When Ca6InZn [I4/mmm, #139] is calculated with r²SCAN, the interband part of Im ε(ω) at a photon energy of 3 eV is 4.4 and the interband part of Im ε(ω) at a photon energy of 5 eV is 3.4.

When Br8Sr3Tl2 [C2/m, #12] is calculated with r²SCAN shifted to the HSE06 gap + SOC, the n(0) is 1.79, the electronic part of the relative permittivity (εel) is 3.21, the n at 589 nm is 1.84, the optical anisotropy Δn in the long-wavelength limit is 0.018, the birefringence Δn at 589 nm is 0.022 and the Abbe number Vd is 23.